Q: What does r2SCAN give for tetragonal Y3TaPt12 (P4/mmm)?
A: The ρλ along the worst axis is 21.7 ×10⁻¹⁶ Ω m².

Q: What does r2SCAN give for tetragonal Ca3Rh2Cu (P4/mmm)?
A: The ρλ along the worst axis is 22.2 ×10⁻¹⁶ Ω m².

Task: estimate the r2SCAN result for trigonal BaInIrO6 (P312).
Answer: ρλ along the worst axis 90.7 ×10⁻¹⁶ Ω m²

Q: What does r2SCAN give for orthorhombic Mg5Sn3 (Cmmm)?
A: The ρλ along the worst axis is 26.7 ×10⁻¹⁶ Ω m².

Q: What does r2SCAN give for tetragonal YMn4Ga8 (I4/mmm)?
A: The ρλ along the worst axis is 41.6 ×10⁻¹⁶ Ω m².

Q: What does r2SCAN give for ScMg2Al (Cmcm)?
A: The ρλ along the worst axis is 23.0 ×10⁻¹⁶ Ω m².

Q: What does r2SCAN give for monoclinic Hf8FeZn2 (C2/m)?
A: The ρλ along the worst axis is 34.7 ×10⁻¹⁶ Ω m² and the charge-current spin polarization Pj is 19 %.

Q: What does r2SCAN+rVV10 give for orthorhombic Ba2Cu2As3 (Cmcm)?
A: The ρλ along the worst axis is 261 ×10⁻¹⁶ Ω m².

Q: What does r2SCAN give for tetragonal Ca2Mg5P3N2 (I4/mmm)?
A: The ρλ along the worst axis is 70.5 ×10⁻¹⁶ Ω m².

Q: What does r2SCAN give for monoclinic Y3PtGa3 (C2/m)?
A: The ρλ along the worst axis is 49.2 ×10⁻¹⁶ Ω m².

Q: What does r2SCAN give for orthorhombic Y2AgSe (Cmcm)?
A: The ρλ along the worst axis is 50.3 ×10⁻¹⁶ Ω m².

Task: estimate the r2SCAN result for tetragonal Y2Ir3AlSi4 (P-4m2).
Answer: ρλ along the worst axis 36.7 ×10⁻¹⁶ Ω m²